DFT results

YMnIrSi2 in No. 119 was studied in r2SCAN, where its principal component of the electric field gradient at the yttrium site equals -2.56 ×10²¹ V/m², its electric field gradient asymmetry η at the yttrium nucleus equals 0.25, its magnitude of the Mn quadrupole coupling constant equals 4.49 MHz and its highest-frequency Mn NQR line equals 1.20 MHz.

La2Pt4ZnSb3 in No. 115 was studied in r2SCAN, where its principal component of the electric field gradient at the lanthanum site equals -2.04 ×10²¹ V/m², its magnitude of the La quadrupole coupling constant equals 10.1 MHz, its highest-frequency La NQR line equals 2.17 MHz, its principal component of the electric field gradient at the zinc site equals 0.32 ×10²¹ V/m² and its electric field gradient asymmetry η at the zinc nucleus equals 0.00.

Within r2SCAN, La3Al2 in No. 127 is found to have a principal component of the electric field gradient at the aluminum site of 0.28 ×10²¹ V/m², an electric field gradient asymmetry η at the aluminum nucleus of 0.16, a magnitude of the Al quadrupole coupling constant of 1.01 MHz and a highest-frequency Al NQR line of 0.300 MHz.

Within r2SCAN, Ti4AlSb in No. 12 is found to have a principal component of the electric field gradient at the aluminum site of 3.01 ×10²¹ V/m², an electric field gradient asymmetry η at the aluminum nucleus of 0.02, a magnitude of the Al quadrupole coupling constant of 10.7 MHz, a highest-frequency Al NQR line of 3.20 MHz, a principal component of the electric field gradient at the antimony site of 10.9 ×10²¹ V/m² and an electric field gradient asymmetry η at the antimony nucleus of 0.57.

Within r2SCAN, AgGa11Sn in No. 12 is found to have a principal component of the electric field gradient at the silver site of -4.61 ×10²¹ V/m², an electric field gradient asymmetry η at the silver nucleus of 0.29, a principal component of the electric field gradient at the tin site of 14.4 ×10²¹ V/m² and an electric field gradient asymmetry η at the tin nucleus of 0.58.

Within r²SCAN+U, Sr2La2CoFeO8 in No. 6 is found to have a principal component of the electric field gradient at the cobalt site of 11.4 ×10²¹ V/m², an electric field gradient asymmetry η at the cobalt nucleus of 0.44, a magnitude of the Co quadrupole coupling constant of 115 MHz, a highest-frequency Co NQR line of 24.3 MHz, a principal component of the electric field gradient at the iron site of 4.61 ×10²¹ V/m² and an electric field gradient asymmetry η at the iron nucleus of 0.05.

TaV3Ga2C2 in No. 156 was studied in r2SCAN, where its principal component of the electric field gradient at the tantalum site equals 15.1 ×10²¹ V/m², its electric field gradient asymmetry η at the tantalum nucleus equals 0.00, its magnitude of the Ta quadrupole coupling constant equals 1159 MHz and its highest-frequency Ta NQR line equals 248 MHz.

Within r²SCAN+rVV10, RbKYb2P2 in P4mm is found to have a principal component of the electric field gradient at the rubidium site of -2.10 ×10²¹ V/m², an electric field gradient asymmetry η at the rubidium nucleus of 0.00, a magnitude of the Rb quadrupole coupling constant of 6.77 MHz, a highest-frequency Rb NQR line of 3.39 MHz, a principal component of the electric field gradient at the potassium site of -1.24 ×10²¹ V/m² and an electric field gradient asymmetry η at the potassium nucleus of 0.00.

Within r2SCAN, Sr2CaAl2Ge2 in Immm is found to have a principal component of the electric field gradient at the strontium site of 0.63 ×10²¹ V/m², an electric field gradient asymmetry η at the strontium nucleus of 0.28, a magnitude of the Sr quadrupole coupling constant of 4.66 MHz, a highest-frequency Sr NQR line of 0.772 MHz, a principal component of the electric field gradient at the calcium site of -1.72 ×10²¹ V/m² and an electric field gradient asymmetry η at the calcium nucleus of 0.43.

FeCoB in No. 69 was studied in r2SCAN, where its principal component of the electric field gradient at the boron site equals 0.78 ×10²¹ V/m², its electric field gradient asymmetry η at the boron nucleus equals 0.24, its magnitude of the B quadrupole coupling constant equals 0.765 MHz and its highest-frequency B NQR line equals 0.386 MHz.

Within r2SCAN, Ta4AuZnC2 in P-6m2 is found to have a principal component of the electric field gradient at the zinc site of -8.62 ×10²¹ V/m², an electric field gradient asymmetry η at the zinc nucleus of 0.00, a magnitude of the Zn quadrupole coupling constant of 25.4 MHz, a highest-frequency Zn NQR line of 7.63 MHz and an electric field gradient asymmetry η at the carbon nucleus of 0.00.

Na2LiBiI6 in No. 146 was studied in r²SCAN+rVV10, where its principal component of the electric field gradient at the lithium site equals 0.00 ×10²¹ V/m², its principal component of the electric field gradient at the bismuth site equals -1.23 ×10²¹ V/m², its electric field gradient asymmetry η at the bismuth nucleus equals 0.00, its magnitude of the Bi quadrupole coupling constant equals 12.5 MHz and its highest-frequency Bi NQR line equals 2.09 MHz.